Q: What does OFR2 give for Cs2TeAt6 in I4/m (on the lattice of Rb2TeAt6)?
A: The calculated E_g^dir is 1.223 eV.